DFT results

the copper cadmium titanium oxide Cu$_{3}$CdTi$_{4}$O$_{12}$ [No. 204] was studied in r2SCAN+U, where its O 2p orbital occupancy per atom equals 5.0 and its oxygen 2p band centre (filled states only, valence band top at zero) equals -2.84 eV.
Within r2SCAN+rVV10, C$_{26}$H$_{22}$Ag$_{2}$F$_{14}$O$_{4}$S$_{2}$ [No. 2] is found to have an O 2p orbital occupancy per atom of 4.7, an oxygen 2p band centre (filled states only, valence band top at zero) of -4.12 eV, a S 3p orbital occupancy per atom of 4.0, a sulfur 3p band centre (filled states only, valence band top at zero) of -3.73 eV, a F 2p orbital occupancy per atom of 5.0 and a fluorine 2p band centre (filled states only, valence band top at zero) of -6.89 eV.
the lanthanum osmium chloride La$_{2}$Os$_{2}$Cl [No. 194] was studied in r2SCAN+rVV10, where its La 5d orbital occupancy per atom equals 2.0, its band center ε_5d − E$_{F}$ of occupied La states equals -2.72 eV, its La 4f orbital occupancy per atom equals 0.2, its band center ε_4f − E$_{F}$ of occupied La states equals -2.27 eV, its Os 5d orbital occupancy per atom equals 6.8 and its band center ε_5d − E$_{F}$ of occupied Os states equals -3.22 eV.
V$_{4}$O$_{5}$F$_{7}$ [No. 1] was studied in r2SCAN+U, where its V 3d orbital occupancy per atom equals 2.8, its vanadium 3d band centre (filled states only, valence band top at zero) equals -3.77 eV, its O 2p orbital occupancy per atom equals 4.6, its oxygen 2p band centre (filled states only, valence band top at zero) equals -3.54 eV, its F 2p orbital occupancy per atom equals 5.6 and its fluorine 2p band centre (filled states only, valence band top at zero) equals -4.44 eV.
Within r2SCAN+rVV10, KTl2LaBr6 [P21/c] is found to have a La 4f orbital occupancy per atom of 0.2, a lanthanum 4f band centre (filled states only, valence band top at zero) of -1.11 eV, a Br 4p orbital occupancy per atom of 5.4 and a bromine 4p band centre (filled states only, valence band top at zero) of -1.44 eV.
TaMn2B4 [Immm] was studied in DFT (r2SCAN), where its Ta 5d orbital occupancy per atom equals 4.0, its band center ε_5d − E$_{F}$ of occupied Ta states equals -4.84 eV, its Mn 3d orbital occupancy per atom equals 5.7, its band center ε_3d − E$_{F}$ of occupied Mn states equals -2.78 eV, its B 2p orbital occupancy per atom equals 2.6 and its band center ε_2p − E$_{F}$ of occupied B states equals -5.68 eV.
C$_{14}$H$_{20}$N$_{2}$NaO$_{2}$P [No. 9] was studied in r2SCAN+rVV10, where its N 2p orbital occupancy per atom equals 3.9, its nitrogen 2p band centre (filled states only, valence band top at zero) equals -3.05 eV, its H 1s orbital occupancy per atom equals 0.7 and its hydrogen 1s band centre (filled states only, valence band top at zero) equals -5.48 eV.
Sc3Pt4Al [P4/mmm] was studied in DFT (r2SCAN), where its Sc 3d orbital occupancy per atom equals 1.8, its band center ε_3d − E$_{F}$ of occupied Sc states equals -3.07 eV, its Pt 5d orbital occupancy per atom equals 9.0, its band center ε_5d − E$_{F}$ of occupied Pt states equals -3.88 eV, its Al 3p orbital occupancy per atom equals 2.3 and its band center ε_3p − E$_{F}$ of occupied Al states equals -4.75 eV.
Within DFT (r2SCAN), TaNb$_{3}$Mo intermetallic [No. 2] is found to have a Ta 5d orbital occupancy per atom of 3.9, a band center ε_5d − E$_{F}$ of occupied Ta states of -1.83 eV, a Nb 4d orbital occupancy per atom of 4.2, a band center ε_4d − E$_{F}$ of occupied Nb states of -1.81 eV, a Mo 4d orbital occupancy per atom of 5.3 and a band center ε_4d − E$_{F}$ of occupied Mo states of -1.94 eV.
Within DFT (r2SCAN), Fe$_{3}$Pd$_{3}$Pt$_{2}$ intermetallic [No. 47] is found to have a Fe 3d orbital occupancy per atom of 6.5, a band center ε_3d − E$_{F}$ of occupied Fe states of -3.58 eV, a Pd 4d orbital occupancy per atom of 9.3, a band center ε_4d − E$_{F}$ of occupied Pd states of -3.28 eV, a Pt 5d orbital occupancy per atom of 9.1 and a band center ε_5d − E$_{F}$ of occupied Pt states of -3.50 eV.
the sodium bismuth rhodium oxide NaBi$_{2}$RhO$_{6}$ [No. 146] was studied in DFT (r2SCAN), where its O 2p orbital occupancy per atom equals 4.9 and its oxygen 2p band centre (filled states only, valence band top at zero) equals -3.67 eV.
Sc(TeO$_{3}$)F [No. 52] was studied in DFT (r2SCAN), where its O 2p orbital occupancy per atom equals 5.0, its oxygen 2p band centre (filled states only, valence band top at zero) equals -2.61 eV, its F 2p orbital occupancy per atom equals 5.6 and its fluorine 2p band centre (filled states only, valence band top at zero) equals -4.22 eV.
ordered ZrAsSe$_{0.5}$S$_{0.5}$ [No. 44] was studied in DFT (r2SCAN), where its Zr 4d orbital occupancy per atom equals 2.9, its As 4s orbital occupancy per atom equals 1.6, its band center ε_4s − E$_{F}$ of occupied As states equals -10.77 eV, its As 4p orbital occupancy per atom equals 3.5, its band center ε_4p − E$_{F}$ of occupied As states equals -2.86 eV and its Se 4p orbital occupancy per atom equals 4.5.
Within DFT (r2SCAN), ordered MgIn$_{0.2}$Ga$_{0.8}$ [No. 123] is found to have a Ga 4p orbital occupancy per atom of 2.8 and a band center ε_4p − E$_{F}$ of occupied Ga states of -3.07 eV.
the barium platinum silver antimonide Ba$_{2}$Pt$_{4}$AgSb$_{3}$ [No. 115] was studied in DFT (r2SCAN), where its Ba 5p orbital occupancy per atom equals 6.0, its band center ε_5p − E$_{F}$ of occupied Ba states equals -13.39 eV, its Pt 5d orbital occupancy per atom equals 9.2, its band center ε_5d − E$_{F}$ of occupied Pt states equals -3.14 eV, its Ag 4d orbital occupancy per atom equals 9.9 and its band center ε_4d − E$_{F}$ of occupied Ag states equals -4.56 eV.
Within r2SCAN+rVV10, BaCu2GeSe4 [P3121] is found to have a Ba 5p orbital occupancy per atom of 6.0, a barium 5p band centre (filled states only, valence band top at zero) of -13.04 eV, a Cu 3d orbital occupancy per atom of 9.8, a copper 3d band centre (filled states only, valence band top at zero) of -1.91 eV, a Ge 4s orbital occupancy per atom of 1.3 and a germanium 4s band centre (filled states only, valence band top at zero) of -10.10 eV.
Ba$_{5}$Ge$_{3}$F [No. 140] was studied in DFT (r2SCAN), where its Ba 5p orbital occupancy per atom equals 6.0, its band center ε_5p − E$_{F}$ of occupied Ba states equals -13.85 eV, its Ge 4s orbital occupancy per atom equals 1.7, its band center ε_4s − E$_{F}$ of occupied Ge states equals -7.20 eV, its Ge 4p orbital occupancy per atom equals 3.9 and its band center ε_4p − E$_{F}$ of occupied Ge states equals -0.97 eV.
Within DFT (r2SCAN), CeMg$_{2}$Rh$_{3}$ intermetallic [No. 164] is found to have a Ce 5d orbital occupancy per atom of 2.8, a band center ε_5d − E$_{F}$ of occupied Ce states of -3.25 eV, a Ce 4f orbital occupancy per atom of 1.1, a band center ε_4f − E$_{F}$ of occupied Ce states of -1.89 eV, a Rh 4d orbital occupancy per atom of 8.5 and a band center ε_4d − E$_{F}$ of occupied Rh states of -2.57 eV.
CsCa(NO$_{2}$)$_{3}$ [No. 146] was studied in DFT (r2SCAN), where its Cs 5p orbital occupancy per atom equals 6.0, its cesium 5p band centre (filled states only, valence band top at zero) equals -6.15 eV, its N 2p orbital occupancy per atom equals 2.6, its nitrogen 2p band centre (filled states only, valence band top at zero) equals -5.98 eV, its O 2p orbital occupancy per atom equals 4.5 and its oxygen 2p band centre (filled states only, valence band top at zero) equals -3.61 eV.
Within DFT (r2SCAN), the cerium neptunium sulfide CeNpS$_{4}$ [No. 123] is found to have a S 3p orbital occupancy per atom of 4.4 and a sulfur 3p band centre (filled states only, valence band top at zero) of -2.01 eV.
Within r2SCAN+rVV10, SrSnF4 [P4/nmm] is found to have a Sn 5s orbital occupancy per atom of 1.6, a tin 5s band centre (filled states only, valence band top at zero) of -3.23 eV, a Sn 5p orbital occupancy per atom of 1.0, a tin 5p band centre (filled states only, valence band top at zero) of -3.28 eV, a F 2p orbital occupancy per atom of 5.7 and a fluorine 2p band centre (filled states only, valence band top at zero) of -3.74 eV.
Within DFT (r2SCAN), the strontium manganese gallium germanide SrMnGa$_{2}$Ge [No. 123] is found to have a Ge 4s orbital occupancy per atom of 1.5, a band center ε_4s − E$_{F}$ of occupied Ge states of -8.83 eV, a Ge 4p orbital occupancy per atom of 3.0 and a band center ε_4p − E$_{F}$ of occupied Ge states of -2.93 eV.
the barium lanthanum telluride BaLaTe$_{4}$ [No. 12] was studied in r2SCAN+rVV10, where its Ba 5p orbital occupancy per atom equals 6.0, its band center ε_5p − E$_{F}$ of occupied Ba states equals -12.82 eV, its La 5d orbital occupancy per atom equals 2.0, its La 4f orbital occupancy per atom equals 0.2, its band center ε_4f − E$_{F}$ of occupied La states equals -1.09 eV and its Te 5s orbital occupancy per atom equals 1.8.
Within r2SCAN+rVV10, AgIn$_{2}$SbTe$_{2}$ [No. 119] is found to have an Ag 4d orbital occupancy per atom of 9.9, a silver 4d band centre (filled states only, valence band top at zero) of -3.93 eV, an In 5s orbital occupancy per atom of 1.1, an indium 5s band centre (filled states only, valence band top at zero) of -6.14 eV, an In 5p orbital occupancy per atom of 1.8 and a Sb 5s orbital occupancy per atom of 1.5.
In2HfI2Cl4 [C2/m] was studied in r2SCAN+rVV10, where its Cl 3p orbital occupancy per atom equals 5.4 and its chlorine 3p band centre (filled states only, valence band top at zero) equals -3.27 eV.
Within r2SCAN+rVV10, C$_{15}$H$_{14}$O$_{4}$S [No. 2] is found to have a C 2p orbital occupancy per atom of 2.8, a carbon 2p band centre (filled states only, valence band top at zero) of -5.15 eV, a H 1s orbital occupancy per atom of 0.7, a hydrogen 1s band centre (filled states only, valence band top at zero) of -5.93 eV, an O 2p orbital occupancy per atom of 4.6 and an oxygen 2p band centre (filled states only, valence band top at zero) of -4.19 eV.
Sc6Cu5Ga [Cmmm] was studied in DFT (r2SCAN), where its Ga 4p orbital occupancy per atom equals 3.0 and its band center ε_4p − E$_{F}$ of occupied Ga states equals -2.26 eV.
C16H12CdN2O8 [P2/c] was studied in r2SCAN+rVV10, where its C 2p orbital occupancy per atom equals 2.6, its carbon 2p band centre (filled states only, valence band top at zero) equals -5.16 eV, its O 2p orbital occupancy per atom equals 4.7 and its oxygen 2p band centre (filled states only, valence band top at zero) equals -2.48 eV.
HfZr$_{2}$NiPd$_{3}$As$_{4}$ [No. 6] was studied in DFT (r2SCAN), where its Pd 4d orbital occupancy per atom equals 9.2, its band center ε_4d − E$_{F}$ of occupied Pd states equals -3.76 eV, its As 4s orbital occupancy per atom equals 1.5, its band center ε_4s − E$_{F}$ of occupied As states equals -12.12 eV, its As 4p orbital occupancy per atom equals 3.7 and its band center ε_4p − E$_{F}$ of occupied As states equals -4.19 eV.
the yttrium nickel germanide Y$_{2}$Ni$_{3}$Ge$_{4}$ [No. 64] was studied in DFT (r2SCAN), where its Ge 4p orbital occupancy per atom equals 2.9 and its band center ε_4p − E$_{F}$ of occupied Ge states equals -3.40 eV.
Within DFT (r2SCAN), SrPdSn2Si [I4mm] is found to have a Pd 4d orbital occupancy per atom of 9.4, a band center ε_4d − E$_{F}$ of occupied Pd states of -3.74 eV, a Sn 5s orbital occupancy per atom of 1.5, a band center ε_5s − E$_{F}$ of occupied Sn states of -7.20 eV, a Sn 5p orbital occupancy per atom of 2.7 and a band center ε_5p − E$_{F}$ of occupied Sn states of -3.33 eV.
AgBiZnO4 [Imma] was studied in DFT (r2SCAN), where its Zn 3d orbital occupancy per atom equals 9.9, its band center ε_3d − E$_{F}$ of occupied Zn states equals -5.06 eV, its O 2p orbital occupancy per atom equals 5.0 and its band center ε_2p − E$_{F}$ of occupied O states equals -3.36 eV.